Computed values

With r2SCAN+rVV10 with HSE06 band edges, we obtain for the 6H SiC(0001)B/HfO2(101) (P4_2/nmc) heterojunction a hole barrier from the film into the substrate of 1.78 eV and an electron barrier from the substrate into the film of -1.61 eV.